Computed values

## CsKMgPb intermetallic (#40)
r²SCAN results
unit-cell volume: 719.0 Å³
number of formula units Z: 4

## CaCuAs (calcium copper arsenide) (#189)
r²SCAN results
unit-cell volume (Z = 3): 170.0 Å³
volume per atom: 18.89 Å³

## Ni3Ga4 (C2/m)
r2SCAN+rVV10 results
unit-cell volume (14 atoms): 196.5 Å³
volume per atom: 14.04 Å³

## NaBiHf2O6 (Pmc21)
r²SCAN results
unit-cell volume (20 atoms): 260.0 Å³
volume per atom: 13.00 Å³

## PdIn (P-6m2)
MACE-MPA-0 (machine-learned potential) results
unit-cell volume: 37.90 Å³
number of atoms in the cell: 2
volume per atom: 18.95 Å³

## LaAu₃In₄ intermetallic (#123)
r²SCAN results
unit-cell volume: 190.7 Å³
number of formula units Z: 1

## EuIr₂Pb₂ intermetallic (#129)
PBE+U results
unit-cell volume: 243.6 Å³
number of formula units Z: 2

## diaspore (HAlO2) (Pnma)
GGA-PBEsol results
unit-cell volume: 117.1 Å³
number of formula units Z: 4

## In₂AlAs₂Sb (#44)
optB88-vdW results
unit-cell volume: 354.4 Å³
number of formula units Z: 2
volume per atom: 29.53 Å³

## NbWMoS₆ (niobium tungsten molybdenum sulfide) (#8)
r2SCAN+rVV10 results
unit-cell volume: 331.6 Å³
number of atoms in the cell: 18

## In₃BAs₃Sb (#6)
SOGGA results
unit-cell volume (8 atoms): 202.0 Å³
volume per atom: 25.25 Å³

## SrCaHg₄ intermetallic (#8)
r2SCAN-L results
unit-cell volume: 331.2 Å³
number of formula units Z: 2

## h-yttrium indium oxide
r2SCANh results
unit-cell volume (30 atoms): 417.3 Å³
volume per atom: 13.91 Å³

## Ta3Pd5Te2 (Amm2)
r²SCAN results
unit-cell volume (Z = 2): 398.4 Å³

## Mg₅Ni₄Ag intermetallic (#123)
r²SCAN results
unit-cell volume (10 atoms): 145.9 Å³

## TiSnO₄ (titanium tin oxide) (#119)
rigid-ion Morse (force field) results
unit-cell volume: 147.8 Å³
number of atoms in the cell: 12
volume per atom: 12.32 Å³

## ScAuO3 (Cmmm)
SCAN+rVV10 results
unit-cell volume: 254.7 Å³
number of formula units Z: 4

## ordered YSc₁.₅Al₀.₅N₃ (#156)
GGA-PBEsol results
unit-cell volume: 140.8 Å³
number of atoms in the cell: 12

## Zr₂Pt₂S₂Te₅Se (#8)
BEEF-vdW results
unit-cell volume: 637.5 Å³
number of formula units Z: 2
volume per atom: 26.56 Å³

## LaYPd₂ intermetallic (#6)
HISS results
unit-cell volume: 97.09 Å³
number of formula units Z: 1
volume per atom: 24.27 Å³

## AuYSe₂ (gold yttrium selenide) (#156)
SevenNet-0 (machine-learned potential) results
remark: doubtful: it relaxed to a cell whose proportions differ from the given one's by over 8%
unit-cell volume: 121.9 Å³
number of formula units Z: 1
volume per atom: 30.48 Å³

## WRu₂Co intermetallic (#123)
MACE-MPA-0 (machine-learned potential) results
unit-cell volume (4 atoms): 54.04 Å³

## LaPd2P2 (I4/mmm)
PET-OMat-S (machine-learned potential) results
unit-cell volume (Z = 2): 177.6 Å³

## NiTh(BO3)2 (R-3)
r2SCAN+U results
unit-cell volume (hexagonal axes, 30 atoms): 330.3 Å³